Within PBEsol+DMFT at 1200 K with a fixed double counting, tetrataenite (FeNi) (double counting: fixed, kelvin: 1200) is found to have a magnetic-ion PDOS normalized to the total DOS at the poorer DMFT gap edge (0 when the gap is absent or determined by a wide band) of 0.0 %. Within PBEsol+DMFT at 600 K with a fixed double counting, tantalum iron cobalt silicide (TaFeCoSi) in F-43m (double counting: fixed, kelvin: 600) is found to have a magnetic-ion PDOS normalized to the total DOS at the poorer DMFT gap edge (0 when the gap is absent or determined by a wide band) of 0.0 %. Within PBEsol+DMFT at 600 K, lithium nickel niobium oxide (Li<sub>5</sub>Ni<sub>2</sub>NbO<sub>8</sub>) in P2 (double counting: following, kelvin: 600) is found to have a magnetic-ion PDOS normalized to the total DOS at the poorer DMFT gap edge (0 when the gap is absent or determined by a wide band) of 1 %. thorium cobalt silicide (ThCo<sub>2</sub>Si<sub>2</sub>) in I4/mmm (double counting: fixed, kelvin: 600) was studied in PBEsol+DMFT at 600 K with a fixed double counting, where its magnetic-ion PDOS normalized to the total DOS at the poorer DMFT gap edge (0 when the gap is absent or determined by a wide band) equals 0.0 %. Within PBEsol+DMFT at 600 K, ilmenite-type manganese metagermanate (double counting: following, kelvin: 600) is found to have a magnetic-ion PDOS normalized to the total DOS at the poorer DMFT gap edge (0 when the gap is absent or determined by a wide band) of 0.0 %. Within PBEsol+DMFT at 600 K, MnNb2S4 in Pc (double counting: following, kelvin: 600) is found to have a magnetic-ion PDOS normalized to the total DOS at the poorer DMFT gap edge (0 when the gap is absent or determined by a wide band) of 4 %. CoGe(BO<sub>3</sub>)<sub>2</sub> in R-3 (double counting: following, kelvin: 600) was studied in PBEsol+DMFT at 600 K, where its magnetic-ion PDOS normalized to the total DOS at the poorer DMFT gap edge (0 when the gap is absent or determined by a wide band) equals 6 % and its mean long-time local moment on cobalt in dynamical mean-field theory equals 2.9 μB. Within PBEsol+DMFT at 600 K with a fixed double counting, cobalt niobium telluride (CoNbTe<sub>2</sub>) in P2<sub>1</sub>/c is found to have a magnetic-ion PDOS normalized to the total DOS at the poorer DMFT gap edge (0 when the gap is absent or determined by a wide band) of 0.0 %. TiCrGeC in P6<sub>3</sub>mc (double counting: fixed, kelvin: 600) was studied in PBEsol+DMFT at 600 K with a fixed double counting, where its magnetic-ion PDOS normalized to the total DOS at the poorer DMFT gap edge (0 when the gap is absent or determined by a wide band) equals 0.0 %. Within PBEsol+DMFT at 600 K, yttrium copper oxide (Y<sub>2</sub>CuO<sub>4</sub>) in I4/mmm (double counting: following, kelvin: 600) is found to have a magnetic-ion PDOS normalized to the total DOS at the poorer DMFT gap edge (0 when the gap is absent or determined by a wide band) of 0.0 %. CoHf(BO3)2 in R-3 (double counting: following, kelvin: 1200) was studied in PBEsol+DMFT at 1200 K, where its magnetic-ion PDOS normalized to the total DOS at the poorer DMFT gap edge (0 when the gap is absent or determined by a wide band) equals 5 %. YFeNiGeSi in Imm2 (double counting: fixed, kelvin: 600) was studied in PBEsol+DMFT at 600 K with a fixed double counting, where its magnetic-ion PDOS normalized to the total DOS at the poorer DMFT gap edge (0 when the gap is absent or determined by a wide band) equals 0.0 %.